Y3PdAg2 (P-3m1) (on the lattice of Y3PdZn2) was studied in HSE12s, where its theoretical band-gap energy equals 0.00 eV.
Ba2RhSbO6 (Fm-3m) was studied in r2SCAN meta-GGA, where its PDOS(EF) of barium 5d orbitals per eV per atom of Ba equals 0.014, its PDOS(EF) of rhodium 4d orbitals per eV per atom of Rh equals 0.99, its PDOS(EF) of antimony 5s orbitals per eV per atom of Sb equals 0.022, its PDOS(EF) of antimony 5p orbitals per eV per atom of Sb equals 0.002 and its PDOS(EF) of oxygen 2p orbitals per eV per atom of O equals 0.13.
Ag6(AsF6)F6 (R-3) was studied in r2SCAN meta-GGA, where its Ag 4d PDOS per atom integrated over occupied states equals 9.8, its EF-referenced center of mass of the occupied Ag 4d partial DOS equals -1.49 eV, its As 4s PDOS per atom integrated over occupied states equals 0.6, its EF-referenced center of mass of the occupied As 4s partial DOS equals -12.35 eV, its As 4p PDOS per atom integrated over occupied states equals 0.9 and its EF-referenced center of mass of the occupied As 4p partial DOS equals -8.57 eV.
When ZrSiO4 (I41/amd) is measured, the formation enthalpy is -2033.4 kJ/mol (zircon). Within DFT-LDA, zircon (ZrSiO4) is found to have a ΔEf of -3.52 eV atom⁻¹.
Within r2SCAN meta-GGA, KGa(SeO3)2 (Pnma) is found to have a formation energy relative to the convex hull of 0.0 meV atom⁻¹, a cohesive energy of 3.99 eV atom⁻¹ and a calculated density of 4.10 g/cc.
Sr15LaBi12Br4 (I4/mmm) was studied in r²SCAN+rVV10, where its ΔEf equals -1.23 eV atom⁻¹.
Within HSE06 hybrid DFT, Fr2K5O2Cl3 (I4/mmm) is found to have a theoretical band-gap energy of 2.19 eV.
HfMnNiZn2Ge4 (P3m1) was studied in r2SCAN meta-GGA, where its magnetization M equals 0.01 μB per atom.
Within PET-OMat-S (machine-learned potential), ZrRu2N (P4/nmm) is found to have a minimum optical phonon frequency ω_min at the Γ point (imaginary modes negative) of 76.49 cm^-1.
In5AlP4Bi2 (P3m1) was studied in HSE06 hybrid DFT (remark: doubtful: it includes the strain energy of another functional's geometry), where its ΔEf equals -0.18 eV atom⁻¹.
A N vacancy in Ga3AlN4 (P-43m) was studied in DD-RSH-CAM, where its (3+/2+) charge transition level above the VBM equals 0.87 eV, its (3+/2+) charge transition level below the CBM equals 3.27 eV, its (2+/+) charge transition level above the VBM equals 0.98 eV, its (2+/+) charge transition level below the CBM equals 3.16 eV, its (+/0) charge transition level above the VBM equals 3.80 eV and its (+/0) charge transition level below the CBM equals 0.34 eV.
Fe0.66Co0.19P0.15 glass was studied in r2SCAN meta-GGA (remark: a learned potential made the glass), where its phonon heat capacity Cv(100 K) in the harmonic approximation equals 0.248 kJ/(kg K), its phonon heat capacity Cv(150 K) in the harmonic approximation equals 0.339 kJ/(kg K), its phonon heat capacity Cv(200 K) in the harmonic approximation equals 0.387 kJ/(kg K), its phonon heat capacity Cv(250 K) in the harmonic approximation equals 0.414 kJ/(kg K), its phonon heat capacity Cv(300 K) in the harmonic approximation equals 0.431 kJ/(kg K) and its phonon heat capacity Cv(400 K) in the harmonic approximation equals 0.448 kJ/(kg K).